Calculated properties

We ran r²SCAN on YBi2TaO7 (Imma) and found that its bulk modulus divided by modulus of rigidity is 2.05, its longitudinal sound velocity is 5.51 km s⁻¹, its shear wave velocity is 3.00 km s⁻¹, its average sound velocity is 3.34 km s⁻¹, its θ_Debye is 410 K and its κph,min is 1.1 W/m·K.

When orthorhombic samarium fluoride is calculated with r²SCAN, the bulk modulus divided by modulus of rigidity is 2.25, the longitudinal sound velocity is 5.48 km s⁻¹, the shear wave velocity is 2.90 km s⁻¹, the average sound velocity is 3.24 km s⁻¹, the θ_Debye is 412 K and the κph,min is 1.1 W/m·K.

When Ta4AlC2S (P-6m2) is calculated with r²SCAN (remark: metallic, and in good metals electrons carry most of the heat), the bulk modulus divided by modulus of rigidity is 1.69, the longitudinal sound velocity is 5.55 km s⁻¹, the shear wave velocity is 3.19 km s⁻¹, the average sound velocity is 3.54 km s⁻¹, the θ_Debye is 438 K and the κph,min is 1.1 W/m·K.

We ran r2SCAN+rVV10 on C7H12O10PbS (P-1) and found that its bulk modulus divided by modulus of rigidity is 2.78, its longitudinal sound velocity is 4.11 km s⁻¹, its shear wave velocity is 2.03 km s⁻¹, its average sound velocity is 2.28 km s⁻¹, its θ_Debye is 320 K and its κph,min is 1.0 W/m·K.

When Pb4Zr3TiO12 (Pm) is calculated with r²SCAN, the bulk modulus divided by modulus of rigidity is 2.40, the longitudinal sound velocity is 4.99 km s⁻¹, the shear wave velocity is 2.58 km s⁻¹, the average sound velocity is 2.89 km s⁻¹, the θ_Debye is 355 K and the κph,min is 0.96 W/m·K.

We ran r²SCAN on VMnB2 (Amm2) (remark: metallic, and in good metals electrons carry most of the heat) and found that its bulk modulus divided by modulus of rigidity is 1.11, its longitudinal sound velocity is 9.19 km s⁻¹, its shear wave velocity is 5.88 km s⁻¹, its average sound velocity is 6.46 km s⁻¹, its θ_Debye is 932 K and its κph,min is 2.7 W/m·K.

When SrSnS3 (R-3) is calculated with r2SCAN+rVV10, the bulk modulus divided by modulus of rigidity is 2.95, the longitudinal sound velocity is 4.68 km s⁻¹, the shear wave velocity is 2.26 km s⁻¹, the average sound velocity is 2.54 km s⁻¹, the θ_Debye is 256 K and the κph,min is 0.59 W/m·K.

When V3Ru4Ge (R-3m) is calculated with r²SCAN (remark: metallic, and in good metals electrons carry most of the heat), the bulk modulus divided by modulus of rigidity is 2.27, the longitudinal sound velocity is 6.38 km s⁻¹, the shear wave velocity is 3.36 km s⁻¹, the average sound velocity is 3.76 km s⁻¹, the θ_Debye is 471 K and the κph,min is 1.3 W/m·K.

When V4Mo5Cr (P4/mmm) is calculated with r²SCAN (remark: metallic, and in good metals electrons carry most of the heat), the bulk modulus divided by modulus of rigidity is 3.05, the longitudinal sound velocity is 6.39 km s⁻¹, the shear wave velocity is 3.05 km s⁻¹, the average sound velocity is 3.43 km s⁻¹, the θ_Debye is 423 K and the κph,min is 1.2 W/m·K.

We ran r²SCAN on AgZn6Ga2 (Immm) (remark: metallic, and in good metals electrons carry most of the heat) and found that its bulk modulus divided by modulus of rigidity is 2.07, its longitudinal sound velocity is 4.13 km s⁻¹, its shear wave velocity is 2.24 km s⁻¹, its average sound velocity is 2.50 km s⁻¹, its θ_Debye is 293 K and its κph,min is 0.74 W/m·K.

We ran r²SCAN on Mn2AlCr3S8 (R-3m) and found that its bulk modulus divided by modulus of rigidity is 2.31, its longitudinal sound velocity is 6.31 km s⁻¹, its shear wave velocity is 3.30 km s⁻¹, its average sound velocity is 3.69 km s⁻¹, its θ_Debye is 416 K and its κph,min is 1.0 W/m·K.

We ran r2SCAN+rVV10 on Ca5Y3Se8 (R-3m) (remark: metallic, and in good metals electrons carry most of the heat) and found that its bulk modulus divided by modulus of rigidity is 1.53, its longitudinal sound velocity is 5.13 km s⁻¹, its shear wave velocity is 3.03 km s⁻¹, its average sound velocity is 3.36 km s⁻¹, its θ_Debye is 344 K and its κph,min is 0.74 W/m·K.